First-principles data

crystal; space group; case; theory; remark; result
YBiO4; No. 88; conduction electrons; r2SCAN + SOC; -; "highest power factor normalised by the relaxation time at 300 K 2.5 ×10¹⁰ W/(m K² s); highest power factor normalised by the relaxation time at 600 K 6.6 ×10¹⁰ W/(m K² s); highest power factor normalised by the relaxation time at 900 K 12 ×10¹⁰ W/(m K² s)"
La2Cu4AuGe3; P-4m2; -; DFT-r2SCAN; metallic, and in good metals electrons carry most of the heat; "ratio of bulk to shear moduli (K/G) 2.66; longitudinal wave velocity 4.26 km/s; transverse wave speed cT 2.13 km/s; mean sound speed 2.39 km/s; Debye temperature θD 269 K; glass limit of κ_lat 0.68 W m⁻¹ K⁻¹"